With DFT-r2SCAN, we obtain for La4Ni2Au5 (P2/m) a color coordinate L* of 76, an a* value of 0.00, a b* of 2 and a chroma (C*_ab) of 2. Calculations on BGa₂La₂Ru₂ (C2/m) with DFT-r2SCAN yield a color coordinate L* of 74, an a* value of 0.00, a b* of 0.00 and a chroma (C*_ab) of 0.00. Calculations on ordered BiSb₀.₅As₀.₅ (R3̄m) with r²SCAN+rVV10 yield a color coordinate L* of 98, an a* value of 0.00, a b* of 0.00 and a chroma (C*_ab) of 0.00. With DFT-r2SCAN, we obtain for C₃Sc₂Ti₂ (C2/m) a color coordinate L* of 69, an a* value of 2, a b* of 3 and a chroma (C*_ab) of 4. Calculations on S₃SeSn₃ (P2₁/m) with r²SCAN+rVV10 yield a color coordinate L* of 67, an a* value of 0.00, a b* of -2 and a chroma (C*_ab) of 2. With DFT-r2SCAN, we obtain for V3Mo2Pd (P4/mmm) a color coordinate L* of 83, an a* value of 2, a b* of 6 and a chroma (C*_ab) of 6. With DFT-r2SCAN, we obtain for Ba2Ag3Zn4In (P-4m2) a color coordinate L* of 86, an a* value of 0.00, a b* of 4 and a chroma (C*_ab) of 4. Calculations on CuIn₄IrSc₂ (Amm2) with DFT-r2SCAN yield a color coordinate L* of 75, an a* value of 2, a b* of 0.00 and a chroma (C*_ab) of 2. Calculations on As₃SSc₈Se₄ (R3̄m) with DFT-r2SCAN yield a color coordinate L* of 55, an a* value of -2, a b* of -8 and a chroma (C*_ab) of 8. Calculations on Ca₄SiZn₃ (Pmm2) with DFT-r2SCAN yield a color coordinate L* of 79, an a* value of 3, a b* of 10 and a chroma (C*_ab) of 10. Calculations on Ca₂MgNSn (P4/mmm) with DFT-r2SCAN yield a color coordinate L* of 61, an a* value of 4, a b* of -10 and a chroma (C*_ab) of 10. With r²SCAN+rVV10, we obtain for copper indium ditelluride (Pmn2₁) a color coordinate L* of 61, an a* value of 5, a b* of -5 and a chroma (C*_ab) of 7. Calculations on BiLa₆Mg₅ (Cmmm) with DFT-r2SCAN yield a color coordinate L* of 81, an a* value of 1, a b* of 7 and a chroma (C*_ab) of 7. With DFT-r2SCAN, we obtain for As₂Ni₄Tm (P4₂/mnm) a color coordinate L* of 75, an a* value of 3, a b* of 5 and a chroma (C*_ab) of 6. With r²SCAN+rVV10, we obtain for Ge5AsTe4 (I4/mmm) a color coordinate L* of 91, an a* value of 2, a b* of -1 and a chroma (C*_ab) of 2. With DFT-r2SCAN, we obtain for Hf₂Ir₃Rh₃ (Pmmm) a color coordinate L* of 77, an a* value of 7, a b* of 5 and a chroma (C*_ab) of 9.